| Crystal | Space group | Method | Result |
|---|---|---|---|
| LaS2 | Immm | PBEsol | unit-cell volume 305.0 Å³; number of formula units Z 4; volume per atom 25.41 Å³ |
| Fe₁₃Co₃ | P4/mmm | PET-OMat-S (machine-learned potential) | cell volume V 183.9 Å³; number of atoms in the cell 16 |